Calculated properties

* RhSb (P63/mmc): r2SCAN volume of the conventional unit cell (4 atoms) 76.64 Å³